Simulation summary

Calculations on rhombohedral Li4Se8UY3 (R-3m) with r2SCAN yield an absolute value of the spin moment μS at the U site (SOC included) of 2.46 Bohr magnetons.
Calculations on Ca_Al-Li_Al in wurtzite AlN (P63mc) with HSE06 yield a transition level ε(0/2-) measured from the VBM of 1.66 eV, a transition level ε(0/2-) measured down from the CBM of 3.94 eV, a transition level ε(2-/3-) measured from the VBM of 2.65 eV and a transition level ε(2-/3-) measured down from the CBM of 2.95 eV.
With r2SCAN, we obtain for Ni20Al3B6 (Fm-3m) a n(Ni 3d) per atom summed over filled states of 8.8, a centre of gravity of the occupied Ni 3d states with respect to the Fermi energy of -2.28 eV, a n(Al 3p) per atom summed over filled states of 2.4, a centre of gravity of the occupied Al 3p states with respect to the Fermi energy of -4.23 eV, a n(B 2p) per atom summed over filled states of 2.8 and a centre of gravity of the occupied B 2p states with respect to the Fermi energy of -4.90 eV.
Calculations on the (11-20) facet of rhombohedral Co3RhRu3 (R3m) (3.9 Å thin film) with vdW-DF2 yield a density of states within about 0.2 eV of the Fermi energy of 1.593 states/eV per atom, a spin polarization P close to the Fermi level of -21.17 % and a maximum spin magnetic moment on a single atom of 1.763 Bohr magnetons.